Simulation summary

When monoclinic PdNi₃Ge₄ (Pm, monoclinic) is calculated with SevenNet-0 (machine-learned potential), the cell volume is 115.1 Å³ and the number of atoms in the cell is 8.
We ran LDA on hexagonal GaInTe₂ (P6̄m2, hexagonal) and found that its unit cell volume (8 atoms) is 248.3 Å³.
When beta-quartz GeO₂ is calculated with PBEsol, the volume of the conventional unit cell is 147.8 Å³, the number of atoms in the cell is 9 and the volume per atom is 16.43 Å³.
When monoclinic Mo₂Nb₂Se₅S (Pm, monoclinic) is calculated with GFN1-xTB (tight binding), the unit cell volume is 187.7 Å³, the number of atoms in the cell is 10 and the volume per atom is 18.77 Å³.
When rhombohedral TaHfO₄ (R3̄m, rhombohedral) is calculated with MACE-MPA-0 (machine-learned potential), the unit cell volume (hexagonal axes, Z = 3) is 191.4 Å³.
When orthorhombic Pt₃Ti (Pmmn, orthorhombic) is calculated with PBEsol, the cell volume (8 atoms) is 118.7 Å³ and the volume per atom is 14.83 Å³.
We ran MS1 on Mg2Nb2Se7 (C2/m) and found that its volume of the unit cell (Z = 2) is 634.3 Å³.
When tetragonal PdSrP (I4₁md, tetragonal) is calculated with HSE06, the volume of the conventional unit cell is 259.3 Å³ and the number of atoms in the cell is 12.
When rhombohedral RhKCl₆ (R3̄, rhombohedral) is calculated with BEEF-vdW, the volume of the unit cell (hexagonal axes, Z = 3) is 641.9 Å³.
When orthorhombic Nb₅Si₄ (Pnma, orthorhombic) is calculated with r2SCAN, the cell volume is 568.1 Å³ and the number of atoms in the cell is 36.
We ran HSE06 on Zn2GeO4 (R-3) and found that its unit-cell volume (hexagonal axes, 126 atoms) is 1691 Å³.
We ran PET-OMAD-S (machine-learned potential) on cubic SrB₆ (Pm3̄m, cubic) and found that its unit cell volume (7 atoms) is 72.73 Å³ and its volume per atom is 10.39 Å³.
We ran r2SCAN on orthorhombic Ni₅Hf₃ (Cmcm, orthorhombic) and found that its unit-cell volume is 459.5 Å³, its number of formula units Z is 4 and its volume per atom is 14.36 Å³.
When CuInSnSe4 (Imma) is calculated with PET-OMAD-S (machine-learned potential), the unit cell volume is 662.7 Å³ and the number of formula units Z is 4.
When δ′-NbN (P6₃/mmc, hexagonal) is calculated with r2SCAN, the cell volume (4 atoms) is 42.62 Å³.
We ran SevenNet-0 (machine-learned potential) on orthorhombic Al₄NiTi (F222, orthorhombic) and found that its volume of the conventional unit cell is 349.9 Å³ and its number of formula units Z is 4.
When cubic RhIr₃ (Pm3̄m, cubic) is calculated with r2SCAN, the cell volume (Z = 1) is 56.59 Å³ and the volume per atom is 14.15 Å³.
When LaCuNCl (R3m) is calculated with PET-MAD-S 1.6 (machine-learned potential), the unit cell volume (hexagonal axes, Z = 3) is 275.0 Å³ and the volume per atom is 22.91 Å³.
When monoclinic ZnMg₄Cd₃S₅Se₃ (Cm, monoclinic) is calculated with PET-MAD-S 1.6 (machine-learned potential), the volume of the conventional unit cell is 784.5 Å³ and the number of atoms in the cell is 32.
We ran TM on Pd3Ag (Cmmm) and found that its volume of the unit cell is 121.4 Å³, its number of atoms in the cell is 8 and its volume per atom is 15.17 Å³.
When monoclinic CsBa₇Ge₃Bi (Pm, monoclinic) is calculated with r2SCAN+rVV10, the conventional cell volume (Z = 1) is 484.0 Å³.
We ran r2SCAN+rVV10 on PbSn3O8 (P2/m) and found that its conventional cell volume is 149.6 Å³, its number of atoms in the cell is 12 and its volume per atom is 12.47 Å³.
We ran HSE06+D3 on orthorhombic BeCdS₂ (Pna2₁, orthorhombic) and found that its unit-cell volume (Z = 4) is 293.3 Å³.
When rock salt PrN is calculated with r2SCAN+rVV10, the conventional cell volume is 140.6 Å³ and the number of formula units Z is 4.